According to r2SCAN meta-GGA, half-Heusler VRuSb (F-43m) has a lattice vibrational free energy at 50 K of 35 meV atom⁻¹, a lattice vibrational free energy at 100 K of 32 meV atom⁻¹, a lattice vibrational free energy at 200 K of 17 meV atom⁻¹, a lattice vibrational free energy at 298 K of -10 meV atom⁻¹, a lattice vibrational free energy at 600 K of -132 meV atom⁻¹ and a lattice vibrational free energy at 1000 K of -354 meV atom⁻¹.
According to r2SCAN+U, O3-type NaCrO2 has a lattice vibrational free energy at 50 K of 69 meV atom⁻¹, a lattice vibrational free energy at 100 K of 68 meV atom⁻¹, a lattice vibrational free energy at 200 K of 63 meV atom⁻¹, a lattice vibrational free energy at 298 K of 50 meV atom⁻¹, a lattice vibrational free energy at 600 K of -25 meV atom⁻¹ and a lattice vibrational free energy at 1000 K of -180 meV atom⁻¹.
According to r2SCAN meta-GGA, Ba3Hf2ZrO9 (P-3m1) has a lattice vibrational free energy at 50 K of 52 meV atom⁻¹, a lattice vibrational free energy at 100 K of 49 meV atom⁻¹, a lattice vibrational free energy at 200 K of 36 meV atom⁻¹, a lattice vibrational free energy at 298 K of 13 meV atom⁻¹, a lattice vibrational free energy at 600 K of -94 meV atom⁻¹ and a lattice vibrational free energy at 1000 K of -293 meV atom⁻¹.
At the r2SCAN meta-GGA level, Al2GeO4 (Ama2) shows a lattice vibrational free energy at 50 K of 81 meV atom⁻¹, a lattice vibrational free energy at 100 K of 79 meV atom⁻¹, a lattice vibrational free energy at 200 K of 72 meV atom⁻¹, a lattice vibrational free energy at 298 K of 58 meV atom⁻¹, a lattice vibrational free energy at 600 K of -18 meV atom⁻¹ and a lattice vibrational free energy at 1000 K of -173 meV atom⁻¹.
At the r2SCAN meta-GGA level, cubic GeV4S8 shows a lattice vibrational free energy at 50 K of 46 meV atom⁻¹, a lattice vibrational free energy at 100 K of 45 meV atom⁻¹, a lattice vibrational free energy at 200 K of 33 meV atom⁻¹, a lattice vibrational free energy at 298 K of 12 meV atom⁻¹, a lattice vibrational free energy at 600 K of -91 meV atom⁻¹ and a lattice vibrational free energy at 1000 K of -287 meV atom⁻¹.
At the r2SCAN meta-GGA level, Ca4P2O (I4/mmm) shows a lattice vibrational free energy at 50 K of 39 meV atom⁻¹, a lattice vibrational free energy at 100 K of 37 meV atom⁻¹, a lattice vibrational free energy at 200 K of 21 meV atom⁻¹, a lattice vibrational free energy at 298 K of -4 meV atom⁻¹, a lattice vibrational free energy at 600 K of -123 meV atom⁻¹ and a lattice vibrational free energy at 1000 K of -339 meV atom⁻¹.
According to r2SCAN meta-GGA, beta-OsP4 (P-1) has a lattice vibrational free energy at 50 K of 61 meV atom⁻¹, a lattice vibrational free energy at 100 K of 60 meV atom⁻¹, a lattice vibrational free energy at 200 K of 52 meV atom⁻¹, a lattice vibrational free energy at 298 K of 36 meV atom⁻¹, a lattice vibrational free energy at 600 K of -49 meV atom⁻¹ and a lattice vibrational free energy at 1000 K of -219 meV atom⁻¹.
According to r2SCAN meta-GGA, Y2Mo4O15 (P2_1/c) has a lattice vibrational free energy at 50 K of 71 meV atom⁻¹, a lattice vibrational free energy at 100 K of 69 meV atom⁻¹, a lattice vibrational free energy at 200 K of 57 meV atom⁻¹, a lattice vibrational free energy at 298 K of 38 meV atom⁻¹, a lattice vibrational free energy at 600 K of -55 meV atom⁻¹ and a lattice vibrational free energy at 1000 K of -232 meV atom⁻¹.
At the r2SCAN+rVV10 level, C16H12FeN6S4 (P21/c) shows a lattice vibrational free energy at 50 K of 182 meV atom⁻¹, a lattice vibrational free energy at 100 K of 180 meV atom⁻¹, a lattice vibrational free energy at 200 K of 172 meV atom⁻¹, a lattice vibrational free energy at 298 K of 160 meV atom⁻¹, a lattice vibrational free energy at 600 K of 100 meV atom⁻¹ and a lattice vibrational free energy at 1000 K of -19 meV atom⁻¹.
According to r2SCAN+rVV10, K2YbMgBi2 (P-4m2) has a lattice vibrational free energy at 50 K of 17 meV atom⁻¹, a lattice vibrational free energy at 100 K of 8 meV atom⁻¹, a lattice vibrational free energy at 200 K of -23 meV atom⁻¹, a lattice vibrational free energy at 298 K of -66 meV atom⁻¹, a lattice vibrational free energy at 600 K of -243 meV atom⁻¹ and a lattice vibrational free energy at 1000 K of -538 meV atom⁻¹.
At the r2SCAN+rVV10 level, VOF3 (P2_1/c) shows a lattice vibrational free energy at 50 K of 69 meV atom⁻¹, a lattice vibrational free energy at 100 K of 68 meV atom⁻¹, a lattice vibrational free energy at 200 K of 58 meV atom⁻¹, a lattice vibrational free energy at 298 K of 41 meV atom⁻¹, a lattice vibrational free energy at 600 K of -48 meV atom⁻¹ and a lattice vibrational free energy at 1000 K of -220 meV atom⁻¹.
At the r2SCAN+rVV10 level, Ba2GeSe2S2 (P2_1/m) shows a lattice vibrational free energy at 50 K of 27 meV atom⁻¹, a lattice vibrational free energy at 100 K of 22 meV atom⁻¹, a lattice vibrational free energy at 200 K of -3 meV atom⁻¹, a lattice vibrational free energy at 298 K of -38 meV atom⁻¹, a lattice vibrational free energy at 600 K of -188 meV atom⁻¹ and a lattice vibrational free energy at 1000 K of -446 meV atom⁻¹.
At the r2SCAN+rVV10 level, Ba3Al2S6 (C2/c) shows a lattice vibrational free energy at 50 K of 37 meV atom⁻¹, a lattice vibrational free energy at 100 K of 33 meV atom⁻¹, a lattice vibrational free energy at 200 K of 14 meV atom⁻¹, a lattice vibrational free energy at 298 K of -15 meV atom⁻¹, a lattice vibrational free energy at 600 K of -144 meV atom⁻¹ and a lattice vibrational free energy at 1000 K of -375 meV atom⁻¹.
According to r2SCAN+U, La2Ni2O5 (C2/c) has a lattice vibrational free energy at 50 K of 56 meV atom⁻¹, a lattice vibrational free energy at 100 K of 54 meV atom⁻¹, a lattice vibrational free energy at 200 K of 42 meV atom⁻¹, a lattice vibrational free energy at 298 K of 22 meV atom⁻¹, a lattice vibrational free energy at 600 K of -77 meV atom⁻¹ and a lattice vibrational free energy at 1000 K of -265 meV atom⁻¹.
At the r2SCAN+rVV10 level, In3Se4 (R-3m) shows a lattice vibrational free energy at 50 K of 21 meV atom⁻¹, a lattice vibrational free energy at 100 K of 14 meV atom⁻¹, a lattice vibrational free energy at 200 K of -12 meV atom⁻¹, a lattice vibrational free energy at 298 K of -51 meV atom⁻¹, a lattice vibrational free energy at 600 K of -212 meV atom⁻¹ and a lattice vibrational free energy at 1000 K of -487 meV atom⁻¹.
According to r2SCAN meta-GGA, SrGa2P2 (R-3m) has a lattice vibrational free energy at 50 K of 36 meV atom⁻¹, a lattice vibrational free energy at 100 K of 33 meV atom⁻¹, a lattice vibrational free energy at 200 K of 16 meV atom⁻¹, a lattice vibrational free energy at 298 K of -10 meV atom⁻¹, a lattice vibrational free energy at 600 K of -135 meV atom⁻¹ and a lattice vibrational free energy at 1000 K of -358 meV atom⁻¹.
At the r2SCAN meta-GGA level, SrRuTeO6 (P312) shows a lattice vibrational free energy at 50 K of 67 meV atom⁻¹, a lattice vibrational free energy at 100 K of 65 meV atom⁻¹, a lattice vibrational free energy at 200 K of 55 meV atom⁻¹, a lattice vibrational free energy at 298 K of 38 meV atom⁻¹, a lattice vibrational free energy at 600 K of -50 meV atom⁻¹ and a lattice vibrational free energy at 1000 K of -223 meV atom⁻¹.
At the r2SCAN meta-GGA level, BaSm2ZnO5 (Pnma) shows a lattice vibrational free energy at 50 K of 49 meV atom⁻¹, a lattice vibrational free energy at 100 K of 46 meV atom⁻¹, a lattice vibrational free energy at 200 K of 33 meV atom⁻¹, a lattice vibrational free energy at 298 K of 11 meV atom⁻¹, a lattice vibrational free energy at 600 K of -97 meV atom⁻¹ and a lattice vibrational free energy at 1000 K of -297 meV atom⁻¹.
At the r2SCAN+U level, Ba2NiUO6 (Fm-3m) shows a lattice vibrational free energy at 50 K of 50 meV atom⁻¹, a lattice vibrational free energy at 100 K of 47 meV atom⁻¹, a lattice vibrational free energy at 200 K of 33 meV atom⁻¹, a lattice vibrational free energy at 298 K of 10 meV atom⁻¹, a lattice vibrational free energy at 600 K of -99 meV atom⁻¹ and a lattice vibrational free energy at 1000 K of -301 meV atom⁻¹.
At the r2SCAN meta-GGA level, TiGe2O6 (C2/c) shows a lattice vibrational free energy at 50 K of 78 meV atom⁻¹, a lattice vibrational free energy at 100 K of 77 meV atom⁻¹, a lattice vibrational free energy at 200 K of 69 meV atom⁻¹, a lattice vibrational free energy at 298 K of 54 meV atom⁻¹, a lattice vibrational free energy at 600 K of -26 meV atom⁻¹ and a lattice vibrational free energy at 1000 K of -185 meV atom⁻¹.
At the r2SCAN+U level, Ca2VO3 (Immm) shows a lattice vibrational free energy at 50 K of 58 meV atom⁻¹, a lattice vibrational free energy at 100 K of 58 meV atom⁻¹, a lattice vibrational free energy at 200 K of 50 meV atom⁻¹, a lattice vibrational free energy at 298 K of 35 meV atom⁻¹, a lattice vibrational free energy at 600 K of -51 meV atom⁻¹ and a lattice vibrational free energy at 1000 K of -221 meV atom⁻¹.
At the r2SCAN meta-GGA level, Ta4FeP (P4/mcc) shows a lattice vibrational free energy at 50 K of 32 meV atom⁻¹, a lattice vibrational free energy at 100 K of 28 meV atom⁻¹, a lattice vibrational free energy at 200 K of 9 meV atom⁻¹, a lattice vibrational free energy at 298 K of -20 meV atom⁻¹, a lattice vibrational free energy at 600 K of -153 meV atom⁻¹ and a lattice vibrational free energy at 1000 K of -388 meV atom⁻¹.
At the r2SCAN+rVV10 level, ordered Ba0.25Ca0.75Se (P4/mmm) shows a lattice vibrational free energy at 50 K of 24 meV atom⁻¹, a lattice vibrational free energy at 100 K of 19 meV atom⁻¹, a lattice vibrational free energy at 200 K of -5 meV atom⁻¹, a lattice vibrational free energy at 298 K of -40 meV atom⁻¹, a lattice vibrational free energy at 600 K of -191 meV atom⁻¹ and a lattice vibrational free energy at 1000 K of -451 meV atom⁻¹.
At the r2SCAN+U level, Mg2CrWO6 (P1) shows a lattice vibrational free energy at 50 K of 73 meV atom⁻¹, a lattice vibrational free energy at 100 K of 72 meV atom⁻¹, a lattice vibrational free energy at 200 K of 66 meV atom⁻¹, a lattice vibrational free energy at 298 K of 53 meV atom⁻¹, a lattice vibrational free energy at 600 K of -21 meV atom⁻¹ and a lattice vibrational free energy at 1000 K of -174 meV atom⁻¹.
According to r2SCAN meta-GGA, CaSnTeO6 (P312) has a lattice vibrational free energy at 50 K of 72 meV atom⁻¹, a lattice vibrational free energy at 100 K of 70 meV atom⁻¹, a lattice vibrational free energy at 200 K of 62 meV atom⁻¹, a lattice vibrational free energy at 298 K of 47 meV atom⁻¹, a lattice vibrational free energy at 600 K of -34 meV atom⁻¹ and a lattice vibrational free energy at 1000 K of -195 meV atom⁻¹.
According to r2SCAN meta-GGA, BaBe2Si2O7 (Pnma) has a lattice vibrational free energy at 50 K of 98 meV atom⁻¹, a lattice vibrational free energy at 100 K of 96 meV atom⁻¹, a lattice vibrational free energy at 200 K of 90 meV atom⁻¹, a lattice vibrational free energy at 298 K of 78 meV atom⁻¹, a lattice vibrational free energy at 600 K of 12 meV atom⁻¹ and a lattice vibrational free energy at 1000 K of -126 meV atom⁻¹.
According to r2SCAN+U, CoSi(BO3)2 (R-3) has a lattice vibrational free energy at 50 K of 112 meV atom⁻¹, a lattice vibrational free energy at 100 K of 112 meV atom⁻¹, a lattice vibrational free energy at 200 K of 108 meV atom⁻¹, a lattice vibrational free energy at 298 K of 100 meV atom⁻¹, a lattice vibrational free energy at 600 K of 47 meV atom⁻¹ and a lattice vibrational free energy at 1000 K of -72 meV atom⁻¹.
At the r2SCAN meta-GGA level, CuCrS2 (R3m) shows a lattice vibrational free energy at 50 K of 41 meV atom⁻¹, a lattice vibrational free energy at 100 K of 38 meV atom⁻¹, a lattice vibrational free energy at 200 K of 23 meV atom⁻¹, a lattice vibrational free energy at 298 K of -1 meV atom⁻¹, a lattice vibrational free energy at 600 K of -118 meV atom⁻¹ and a lattice vibrational free energy at 1000 K of -331 meV atom⁻¹.
According to r2SCAN meta-GGA, Sr2ScTaO6 (P2_1/c) has a lattice vibrational free energy at 50 K of 58 meV atom⁻¹, a lattice vibrational free energy at 100 K of 56 meV atom⁻¹, a lattice vibrational free energy at 200 K of 45 meV atom⁻¹, a lattice vibrational free energy at 298 K of 26 meV atom⁻¹, a lattice vibrational free energy at 600 K of -71 meV atom⁻¹ and a lattice vibrational free energy at 1000 K of -255 meV atom⁻¹.
At the r2SCAN meta-GGA level, Rb2MgFeH6 (P-3m1) shows a lattice vibrational free energy at 50 K of 127 meV atom⁻¹, a lattice vibrational free energy at 100 K of 124 meV atom⁻¹, a lattice vibrational free energy at 200 K of 113 meV atom⁻¹, a lattice vibrational free energy at 298 K of 98 meV atom⁻¹, a lattice vibrational free energy at 600 K of 25 meV atom⁻¹ and a lattice vibrational free energy at 1000 K of -118 meV atom⁻¹.
According to r2SCAN meta-GGA, KCuZrF7 (Cmcm) has a lattice vibrational free energy at 50 K of 49 meV atom⁻¹, a lattice vibrational free energy at 100 K of 46 meV atom⁻¹, a lattice vibrational free energy at 200 K of 32 meV atom⁻¹, a lattice vibrational free energy at 298 K of 9 meV atom⁻¹, a lattice vibrational free energy at 600 K of -100 meV atom⁻¹ and a lattice vibrational free energy at 1000 K of -303 meV atom⁻¹.
According to r2SCAN meta-GGA, Fe5Si (P-3m1) has a lattice vibrational free energy at 50 K of 44 meV atom⁻¹, a lattice vibrational free energy at 100 K of 42 meV atom⁻¹, a lattice vibrational free energy at 200 K of 31 meV atom⁻¹, a lattice vibrational free energy at 298 K of 10 meV atom⁻¹, a lattice vibrational free energy at 600 K of -96 meV atom⁻¹ and a lattice vibrational free energy at 1000 K of -294 meV atom⁻¹.